Computed values

| crystal | space group | functional | result |
|---|---|---|---|
| Bi₂O₂IBr | P4mm | r²SCAN+rVV10 | unit cell volume 136.4 Å³; number of atoms in the cell 6; volume per atom 22.74 Å³ |
| Cs₂Sn₂O₃ | R3̄m | hybrid DFT (HSE06) | conventional cell volume (hexagonal axes, Z = 3) 558.7 Å³ |
| CdZnHg₂Te₄ | P4̄2m | DFT (PBEsol) | unit cell volume 262.7 Å³; number of atoms in the cell 8 |
| Sc₅Ga₃ | C2/m | DFT (r2SCAN) | volume of the conventional unit cell 668.2 Å³; number of atoms in the cell 32; volume per atom 20.88 Å³ |
| rubidium hexafluorozirconate | P3̄m1 | revPBE+D3 | conventional cell volume (Z = 1) 168.1 Å³; volume per atom 18.68 Å³ |
| MgLa₂CoAg | P4/mmm | AM05 | conventional cell volume (5 atoms) 127.7 Å³ |
| Ba₃Hf₂SnO₉ | P3̄m1 | PET-OMAD-S (machine-learned potential) | volume of the conventional unit cell (15 atoms) 213.2 Å³ |
| Zn₇S₆Se | Imm2 | DFT (LDA) | unit cell volume 530.7 Å³; number of formula units Z 2 |
| Bi₂Si₂O₇ | C2/m | mBEEF | unit-cell volume 308.1 Å³; number of formula units Z 2; volume per atom 14.01 Å³ |
| Sn₂SSe₃ | P1̄ | rev-vdW-DF2 | unit cell volume 313.7 Å³; number of formula units Z 2 |
| rhombohedral indium oxide | - | SevenNet-0 (machine-learned potential) | conventional cell volume (hexagonal axes, Z = 6) 398.6 Å³ |
| half-Heusler titanium cobalt antimonide | F4̄3m | DFT (PBEsol) | unit cell volume 196.9 Å³; number of formula units Z 4 |